DFT results

B1 PuSe by DFT (PBEsol) -> elastic constant C44 19.39 GPa, largest spin moment on one atom 5.045 μB, Poisson's ratio (Hill average) 0.274, longitudinal speed of sound in a polycrystal 3.405 km/s, transverse speed of sound in a polycrystal 1.899 km/s, elastic Debye temperature 218.0 K
TiCuSi (space group P63/mmc) by SevenNet-0 (machine-learned potential) -> elastic constant C44 87.70 GPa, Poisson's ratio (Hill average) 0.326, longitudinal speed of sound in a polycrystal 6.503 km/s, transverse speed of sound in a polycrystal 3.301 km/s, elastic Debye temperature 466.9 K
rhombohedral ordered GaAs0.8Sb0.2 (space group R3m, No. 160) by DFT (PBEsol) -> elastic constant C44 34.74 GPa, Poisson's ratio (Hill average) 0.253, Vickers hardness (empirical estimate) 5.718 GPa, longitudinal speed of sound in a polycrystal 4.620 km/s, transverse speed of sound in a polycrystal 2.656 km/s, elastic Debye temperature 305.2 K
tetragonal PtNi2Cu5 (space group I4/mmm, No. 139) by EAM (force field) -> elastic constant C44 94.09 GPa, Poisson's ratio (Hill average) 0.321, longitudinal speed of sound in a polycrystal 4.630 km/s, transverse speed of sound in a polycrystal 2.376 km/s, elastic Debye temperature 350.6 K
tetragonal Al2TeSe4 (space group I4/m, No. 87) by hybrid DFT (HSE06) -> elastic constant C44 17.08 GPa, Poisson's ratio (Hill average) 0.100, longitudinal speed of sound in a polycrystal 3.160 km/s, transverse speed of sound in a polycrystal 2.107 km/s, elastic Debye temperature 228.8 K
WRhNi2 (space group P4/mmm), on the lattice of TaRhNi2 by PET-OMat-S (machine-learned potential) -> elastic constant C44 107.0 GPa, Poisson's ratio (Hill average) 0.353, longitudinal speed of sound in a polycrystal 5.020 km/s, transverse speed of sound in a polycrystal 2.391 km/s, elastic Debye temperature 338.8 K
AgHg2AlTe4 (space group I-42m) by PET-OMat-S (machine-learned potential) -> elastic constant C44 21.13 GPa, Poisson's ratio (Hill average) 0.321, longitudinal speed of sound in a polycrystal 2.967 km/s, transverse speed of sound in a polycrystal 1.523 km/s, elastic Debye temperature 156.6 K